| Crystal | Space group | Case | Theory | Remark | Result |
|---|---|---|---|---|---|
| HfTi3Cr2Si4 | Amm2 | - | GGA-PBEsol | - | bulk modulus B 175 GPa |
| InRh<sub>2</sub>Sc | Fm-3m | - | r²SCAN | - | elastic constant C<sub>11</sub> 259 GPa; elastic constant C<sub>12</sub> 119 GPa; elastic constant C<sub>44</sub> 89.4 GPa |
| Be5Te3Se2 | I-4m2 | F on Te's site, site 4f at 0 0.5 0.64 | r2SCAN with HSE06 band edges | - | E(1+/0) - E<sub>VBM</sub> 1.78 eV; E<sub>CBM</sub> - E(1+/0) 0.87 eV; E(0/1-) - E<sub>VBM</sub> 1.88 eV; E<sub>CBM</sub> - E(0/1-) 0.78 eV |
| FNaO<sub>4</sub>PY | C2/m | Na<sub>Y</sub> defect | r2SCAN with HSE06 band edges | further charges may be stable | ZPL of the conduction-band-to-defect transition (initial charge state -1) 5.08 eV; reorganization energy for electron capture by the q = -1 defect 1.70 eV; average phonon energy for electron capture in charge state -1 73 meV; S (Huang–Rhys, lower bound) for e⁻ capture at q = -1 23.5; classical energy barrier to non-radiative electron capture by the defect in charge state -1 1.68 eV; vertical emission energy for radiative electron capture by the -1 state 3.38 eV |
| Pt<sub>2</sub>SiSn | Fdd2 | lattice parameters set to Pt<sub>2</sub>GeSn values | optB88-vdW | - | DOS within ~0.4 eV of E<sub>F</sub> 0.400 states/eV per atom |
| Ca<sub>4</sub>OPSb | I4mm | - | r2SCAN + spin-orbit coupling | - | undoped Seebeck coefficient at 900 K -231 μV/K |
| FeSb<sub>2</sub>Y<sub>6</sub> | P-62m | - | r2SCAN+rVV10 | - | DOS(E<sub>F</sub>) (with SOC) 0.64 per eV per atom |
| CaNiZn | Pnma | - | r²SCAN | - | bulk resistivity times mean free path along the axis where the product is largest 19.1 ×10⁻¹⁶ Ω m² |